DFT results

We ran DFT (r2SCAN) on Li₃V₄O₁₂ (P1, triclinic) and found that its mass density is 3.58 g/cc, its energy above the lowest-energy combination of other phases is 104 meV per atom and its cohesive energy per atom is 5.38 eV per atom.